DFT results

rhombohedral Cu3Ir2 [R-3m, No. 166]
functional: r2SCAN meta-GGA
plasma energy ħω_p: 6.34 eV
root mean square (RMS) electron velocity on the Fermi surface: 5.87 ×10⁵ m/s
ρλ: 7.82 ×10⁻¹⁶ Ω m²
minimum plasma frequency: 5.69 eV
maximum plasma energy ħω_p: 6.64 eV
ρ0λ along the best axis: 6.93 ×10⁻¹⁶ Ω m²

Zr2IrGa8 [P4/mmm]
functional: r2SCAN meta-GGA
principal EFG component Vzz at the Zr site: -1.98 ×10²¹ V/m²
electric field gradient asymmetry η at the zirconium nucleus: 0.00
magnitude of e²qQ/h at the Zr site: 8.43 MHz
highest-frequency Zr NQR line: 2.53 MHz

monoclinic FeBiPb2O6 [C2/m, No. 12]
functional: r2SCAN+U
Fe-site μ_spin magnitude (incl. SOC): 3.92 Bohr magnetons

triclinic Ba3V2O18P4 [P-1, No. 2]
functional: r2SCAN meta-GGA
energy above the convex hull: 0.0 meV/atom
cohesion energy: 5.78 eV/atom
ρ_calc: 4.03 g/cm^3